DFT results

## triclinic YBrClI [P1̄, No. 2]
MS1 results
electron effective mass m*: 1.30 m0

## triclinic Rb₄BeO₃ [P1̄, No. 2]
r2SCAN results
electron effective mass m*: 0.47 m0

## monoclinic Cs₂Pd(N₃)₄ [P2₁/c, No. 14]
r2SCAN results
electron effective mass m*: 12.00 m0

## monoclinic Cs₂Y₂USe₆ [C2/m, No. 12]
r²SCAN+rVV10 results
electron effective mass m*: 7.80 m0

## tetragonal MnGaAlSe₄ [I4̄, No. 82]
r²SCAN+rVV10 results
electron effective mass m*: 1.10 m0

## Bi2Sb4O8S [P-1]
optPBE-vdW results
electron effective mass m*: 0.53 m0

## Y2Cr2O7 [I41/a]
r²SCAN+U results
electron effective mass m*: 3.40 m0

## KBrCl6 [C2/m]
r2SCAN results
remark: doubtful
electron effective mass m*: 0.56 m0

## monoclinic Cs₂BaI₄ [C2/m, No. 12]
r²SCAN+rVV10 results
electron effective mass m*: 0.65 m0

## C3H9ClGe [P21/m], at 4 GPa
r²SCAN+D3(BJ) results
electron effective mass m*: 1.25 m0

## triclinic C₁₃H₁₂Br₂N₂Zn [P1̄, No. 2]
r²SCAN+rVV10 results
electron effective mass m*: 10.00 m0

## BeZn3Se4 [P-43m]
PBEsol results
electron effective mass m*: 0.13 m0

## rhombohedral Ba₂CaTa₂O₈ [R3̄m, No. 166]
r²SCAN+D3(BJ) results
electron effective mass m*: 0.46 m0

## cubic Ba₄Al₆O₁₂Se [I4̄3m, No. 217]
PBEsol results
electron effective mass m*: 0.40 m0

## orthorhombic C₂Cl₄N₃P [Cmcm, No. 63], P = 0.5 GPa
HSE06+D3 results
remark: doubtful
electron effective mass m*: 3.85 m0

## monoclinic Cs₂Li₂SnBr₆ [C2/m, No. 12]
r²SCAN+rVV10 results
electron effective mass m*: 0.70 m0

## tetragonal ErBi₂O₄Cl [P4/mmm, No. 123]
r2SCAN results
electron effective mass m*: 0.29 m0

## C6Cl2N2S4 [P21/c], at 6 GPa
HSE06+D3(BJ) results
electron effective mass m*: 0.84 m0

## triclinic C₁₂H₁₄Cl₄N₄O₂Pt [P1̄, No. 2], P = 6 GPa
rVV10 results
electron effective mass m*: 2.23 m0

## Tl2HgCl2 [Cmcm]
r²SCAN+rVV10 results
electron effective mass m*: 0.29 m0

## trigonal Na₃Tl(TeO₃)₂ [P3̄, No. 147]
r2SCAN results
electron effective mass m*: 1.10 m0

## K2ThBr2Cl4 [I4/mmm]
r²SCAN+rVV10 results
electron effective mass m*: 9.00 m0

## orthorhombic CsMgH₃
r2SCAN results
electron effective mass m*: 0.56 m0

## tetragonal ordered CsBr₀.₂Cl₀.₈ [I4/m, No. 87]
r²SCAN+rVV10 results
electron effective mass m*: 0.41 m0

## hexagonal W₃MoTe₄Se₄ [P6̄m2, No. 187]
r²SCAN+rVV10 results
electron effective mass m*: 0.71 m0

## Na2AgInF6 [R3]
r2SCAN results
electron effective mass m*: 0.55 m0

## Cu2FeInS4 [I-42m]
r2SCAN results
electron effective mass m*: 2.80 m0

## trigonal YMnInBr₆ [P3̄1c, No. 163]
r²SCAN+U+rVV10 results
electron effective mass m*: 2.40 m0

## monoclinic PbMnCl₆ [C2/c, No. 15]
r²SCAN+U+rVV10 results
electron effective mass m*: 2.00 m0

## trigonal Rb₃DyTa₂O₈ [P3̄m1, No. 164]
r2SCAN results
electron effective mass m*: 0.50 m0

## rhombohedral Sb₂SeS₂ [R3̄m, No. 166]
r²SCAN+rVV10 results
electron effective mass m*: 0.24 m0

## tetragonal Pb₄MnS₅ [I4, No. 79]
r²SCAN+rVV10 results
electron effective mass m*: 0.29 m0